DFT results

* Ca4CdO5 (I4/m): DFT-HSE06 minimum direct CB1–CB2 splitting near the CBM (HSE06, up to 5 eV) 2.64 eV